Calculations on Ta2Pd9Au in P4/mmm with r2SCAN yield a perceptual lightness L* of 83, an a* value of 0.00, a b* value of 2 and a chroma in the CIE L*a*b* colour space of 2.
With r2SCAN, we obtain for ScPtZnAl in F-43m a volume per atom of 15.9 A^3/atom.
Calculations on Pd5Au2In2 in Cmcm with r2SCAN yield a ΔEf of -0.42 eV per atom.
With r2SCAN, we obtain for B2 TmIn a real part of the dielectric function at 633 nm of -4.4 and an imaginary part of the dielectric function at 633 nm of 27.